DFT-r2SCAN run on Rb2Li2ThO4 (C2/m) finished: unit cell volume (Z = 2) = 290.4 Å³